Computed values

- monoclinic RbGaAs (C2/m): r²SCAN+rVV10 nearest neighbours (Ga–As) 2.55 Å, nearest neighbours (Rb–As) 3.23 Å